Calculated properties

Q: What does VASP (PBE+U) give for the Li–O complex in 400-nm-thick Ga18In18N36 with a doping concentration of 3×10¹⁷ cm⁻³?
A: The defect level above the VBM is 0.6798 eV and the log10 of the Shockley–Read–Hall lifetime is -9.57 s.

Q: What does VASP (HSE06 on PBE+U geometries) give for the C–Si complex in Ga33In3N36?
A: The defect level above the VBM is 0.2872 eV, the hole capture barrier ΔE_b is 0.00695 eV, the optical emission energy E_em is 2.21 eV and the radiative capture coefficient C_n is 3.57 10⁻¹³ cm³/s.

Q: What does VASP (PBE+U) give for the C–Si complex in Al24Ga12N36?
A: The defect level above the VBM is 0.7196 eV, the log10 of the capture coefficient for holes is -7.09 cm³/s and the radiative capture coefficient C_n is 3.20 10⁻¹³ cm³/s.

Task: estimate the VASP (PBE) result for the Zn center in Al14Ga22N36.
Answer: defect level above the VBM 0.3615 eV, hole capture barrier ΔE_b 0.181 eV, DLTS peak temperature T_m 193 K and optical emission energy E_em 3.66 eV